Calculated properties

Q: What does derived from HSE06, and from the study of self-trapping (r2SCAN+rVV10, with the carrier's self-interaction removed), with any spin-orbit correction give for C5H6O2N2 [Ibam]?
A: The theoretical separation of the self-trapped hole level from the CBM (any SOC correction included in the gap) is 3.79 eV.